DFT results

orthorhombic LaAl$_2$CmO$_6$ in Imm2 by r2SCAN => electron mass (along b) 4.9 m_e, electron mass (along a) 6.0 m_e, electron mass (along c) 8.5 m_e
Pd (001) on top of fluorite-type NiSi$_2$ (111) by r²SCAN+rVV10 (remark: this method failed its lab check) => work of separation 4.04 J/m², work of adhesion (at most twice the metal's surface energy) 4.04 J/m², contact angle 22 degrees
rhombohedral intermetallic NiPt in R$\bar{3}$m, (0001) surface, terminated by Pt over Ni and, on the other side, terminated by Ni over Pt by r2SCAN => mean surface energy 1.90 J/m², mean tensile surface stress averaged over directions 2.3 N/m
monoclinic C$_{10}$H$_{17}$NO$_3$ in P2$_1$ by r²SCAN+rVV10 => formation energy -0.29 eV/atom
orthorhombic K$_4$Li$_2$AlGaP$_4$ in I222 by LDA => electron effective mass 0.63 m_e
In5As3S3 in Pmm2 by r2SCAN => bulk modulus 35 GPa
tetragonal intermetallic Y$_4$NiAg$_3$ in P4/mmm by r2SCAN => unscreened plasma energy of free electrons 5.08 eV, lowest plasmon 11.62 eV, plasmonic quality −ε1/ε2 at 633 nm 0.44, sunlight absorbed by an opaque piece 39 %, daylight through a 10 nm film 50 %, width of hyperbolic range 0.00 eV
monoclinic titanium vanadium oxide (Ti$_2$VO$_5$) in C2/c by r2SCAN (remark: the magnetic order is undecided) => magnetic moment 0.00 μB/atom